Simulation summary

We ran DFT-LDA on the TiSiGe (001) surface in P2/c (4.2 Å thick) and found that its work function Φ is 4.15 eV. We ran r2SCAN meta-GGA on the (110) surface of SrAgZn in Imm2 (ending in Sr over Ag) and found that its work function Φ is 2.46 eV. We ran r2SCAN meta-GGA on the CoCuSn₄ (112̄0) surface in R3̄m (4.4 Å thick) and found that its work function Φ is 4.36 eV. We ran r2SCAN meta-GGA on the Zr₂CuSi₂ (311̄) surface in C2/m and found that its work function Φ is 4.13 eV. We ran r2SCAN meta-GGA on the (10-12) surface of CaAuAs in P63/mmc (ending in AuAs over 2 Ca) and found that its work function Φ is 3.67 eV. When the TiRu₃Al₂ (110) surface in P4/mmm (8.5 Å thick) is calculated with HSE06 hybrid DFT, the work function Φ is 4.66 eV. When the ScTaN₂ (101̄0) surface in P6₃/mmc is calculated with r2SCAN meta-GGA, the work function Φ is 3.36 eV. We ran r2SCAN meta-GGA on the Sr₃CrTi₂O₉ (101̄0) surface in P3̄m1 (terminated by a half-occupied layer of O, with SrTiO beneath) and found that its work function Φ is 5.67 eV. We ran r2SCAN meta-GGA on the half-Heusler YNiBi (100) surface (terminated by a half-occupied layer of Ni, with YBi beneath) and found that its work function Φ is 3.40 eV. When the hcp Cd (0001) surface in P6₃/mmc is calculated with r2SCAN meta-GGA, the work function Φ is 3.90 eV. In the lab, Cd (P63/mmc) shows a work function of 4.22 eV (polycrystal or average over low-index faces). When a (010) thin film of CaIr₂B₂ (with a thickness of about 9 Å) is calculated with HSE12s, the work function Φ is 4.54 eV. We ran r2SCAN meta-GGA on the Ba₂Sc₂GeO₃ (001) surface in P4/nmm and found that its work function Φ is 2.23 eV. We ran r2SCAN meta-GGA on the TaRu₃ (0001) surface in P6̄m2 (Ru-terminated, with Ru and Ru beneath) and found that its work function Φ is 5.03 eV. We ran r2SCAN meta-GGA on the HfCuSiAs (111) surface in P4/nmm and found that its work function Φ is 4.37 eV. We ran HSE06 hybrid DFT on the (100) surface of Ag8Al3 in C2/m (8.8 Å film) and found that its work function Φ is 4.08 eV. We ran r2SCAN meta-GGA on the SrGaAl (0001) surface in P6̄m2 (Sr-terminated, with GaAl beneath) and found that its work function Φ is 3.01 eV. When the CaLaSn (101) surface in I4/mmm (terminated by a half-occupied layer of Ca, with La beneath) is calculated with r2SCAN meta-GGA, the work function Φ is 2.56 eV. When the CuInSn (110) surface in F4̄3m (4.5 Å thick) is calculated with DFT (PBEsol), the work function Φ is 4.28 eV. We ran r2SCAN meta-GGA on the ordered ScSe₀.₅S₀.₅ (101̄1) surface in R3m (S-terminated, with Sc beneath) and found that its work function Φ is 4.08 eV. When the Ca₃RhCu (001) surface in Pmmn (12.9 Å thick) is calculated with r2SCAN+SOC, the work function Φ is 3.23 eV. When the PbP (011) surface in Pmma is calculated with r2SCAN meta-GGA, the work function Φ is 4.21 eV. When the Nb₂Pt₃ (011) surface in Immm (Pt-terminated, with Pt and Nb beneath) is calculated with r2SCAN meta-GGA, the work function Φ is 4.83 eV. When the Pd₅Ga₃ (010) surface in Pbam (terminated by a half-occupied layer of Ga, with Pd beneath) is calculated with r2SCAN meta-GGA, the work function Φ is 4.64 eV. When the CaF2-type NiSi₂ (331) surface (spin polarisation off) is calculated with r2SCAN meta-GGA, the work function Φ is 4.80 eV. As measured, NiSi2 (Fm-3m) has a work function of 5.03 eV.